First-principles data

Task: estimate the GGA-PBEsol result for GaMnNbC (space group P6̄m2).
Answer: formation energy per atom -0.4 eV per atom